According to DFT (r2SCAN), La2Cu5Zn12 [R-3m] has a La 5d orbital occupancy per atom of 3.2, an occupied La 5d band centre relative to EF of -2.04 eV, a La 4f orbital occupancy per atom of 0.2, an occupied La 4f band centre relative to EF of -1.80 eV, a Cu 3d orbital occupancy per atom of 9.8 and an occupied Cu 3d band centre relative to EF of -3.15 eV. At the DFT (r2SCAN) level, Ba3Pt2In3 [Cmcm, #63] shows a Ba 5p orbital occupancy per atom of 5.9, an occupied Ba 5p band centre relative to EF of -13.95 eV, a Pt 5d orbital occupancy per atom of 9.2, an occupied Pt 5d band centre relative to EF of -2.91 eV, an In 5s orbital occupancy per atom of 1.5 and an occupied In 5s band centre relative to EF of -5.30 eV. According to DFT (r2SCAN), Ce3Si2 [P4/mbm] has a Ce 5d orbital occupancy per atom of 2.3, an occupied Ce 5d band centre relative to EF of -1.58 eV, a Ce 4f orbital occupancy per atom of 1.1, an occupied Ce 4f band centre relative to EF of -0.38 eV, a Si 3p orbital occupancy per atom of 2.8 and an occupied Si 3p band centre relative to EF of -2.03 eV. According to DFT (r2SCAN), Ag2CuTeS4 [I-4, #82] has an Ag 4d orbital occupancy per atom of 9.8, an occupied Ag 4d band centre relative to EF of -3.70 eV, a Cu 3d orbital occupancy per atom of 9.6, an occupied Cu 3d band centre relative to EF of -2.38 eV, a Te 5s orbital occupancy per atom of 1.9 and an occupied Te 5s band centre relative to EF of -12.43 eV.